[r2SCAN] Mo2Ni3Pt4 (C2/m): EFG tensor eigenvalue Vzz for Mo = 3.34 ×10²¹ V/m², unsigned quadrupole coupling constant (QCC) of Mo = 1.78 MHz, highest NQR transition frequency for Mo = 0.486 MHz
[r2SCAN with HSE06 band edges] Na3Cd2AsO6 (C2/m), H interstitial (H_i), in the growth limit that most favours this defect (remark: further charges may be stable): ΔHf (EF = E_VBM + Eg/2) = 0.40 eV
[r2SCAN + SOC] VMnGe (Pnma): local orbital moment on V for spin quantisation along the a axis = -0.025 Bohr magnetons, μ_orb of V (spins ∥ b) = -0.020 Bohr magnetons
[HSE06] w-BN (P63mc): wavenumber of the lowest-lying optical phonon at the Brillouin zone centre (negative if imaginary) = 487.9 1/cm
[r2SCAN] Ba2ZnWO6 (Fm-3m): bulk elastic modulus = 142 GPa
[r2SCAN] CsTaN2 (I-42d): in-plane (ab) hole effective mass = 0.69 m_e, mh* along c = 0.96 m_e
[r2SCAN+rVV10 with HSE06 band edges] antifluorite Rh2P(110)/cubic Cu3NbS4(110) interface (remark: this method failed a lab check: a barrier's change between two metals on one substrate): Schottky barrier height for electrons = 1.46 eV, Schottky barrier height for holes = 1.12 eV
[r2SCAN] BaYMg2Au4 (R-3m): formation energy per atom = -0.72 eV/atom